Computed values

1. NiCo3F8 [P1, no. 1]: r2SCAN+U elastic constant (C45) -0.9 GPa, elastic constant (C46) -0.3 GPa, elastic constant (C56) 4.0 GPa
2. Magnéli phase V6O11: r2SCAN+U elastic constant (C11) 333 GPa, elastic constant (C12) 147 GPa, elastic constant (C13) 132 GPa, elastic constant (C22) 355 GPa, elastic constant (C23) 110 GPa, elastic constant (C33) 330 GPa
3. KHSO5·H2O [C2/c, no. 15]: r2SCAN+rVV10 elastic constant (C11) 51.9 GPa, elastic constant (C12) 20.6 GPa, elastic constant (C13) 13.9 GPa, elastic constant (C22) 40.8 GPa, elastic constant (C23) 16.0 GPa, elastic constant (C33) 39.8 GPa
4. Sr3LaFe2Ta2O12 [P1]: r2SCAN+U elastic constant (C44) 78.8 GPa, elastic constant (C55) 84.3 GPa, elastic constant (C66) 69.4 GPa, elastic constant (C14) 1.2 GPa, elastic constant (C15) 4.8 GPa, elastic constant (C16) -2.9 GPa
5. BiSe2 [C2/m]: r2SCAN+rVV10 elastic constant (C44) 35.3 GPa, elastic constant (C55) 6.8 GPa, elastic constant (C66) 10.6 GPa, elastic constant (C15) 2.2 GPa, elastic constant (C25) -6.3 GPa, elastic constant (C35) -6.1 GPa
6. Rh2Zn6Ga [C2/m, no. 12]: r²SCAN elastic constant (C46) 2.4 GPa
7. Hf2CuSi4 [Cmcm, no. 63]: r²SCAN elastic constant (C11) 260 GPa, elastic constant (C12) 86.7 GPa, elastic constant (C13) 99.3 GPa, elastic constant (C22) 194 GPa, elastic constant (C23) 90.0 GPa, elastic constant (C33) 274 GPa
8. C6H5NO5S [P-1]: r2SCAN+rVV10 elastic constant (C24) 6.4 GPa, elastic constant (C25) 2.2 GPa, elastic constant (C26) 7.0 GPa, elastic constant (C34) 5.3 GPa, elastic constant (C35) 5.6 GPa, elastic constant (C36) 2.6 GPa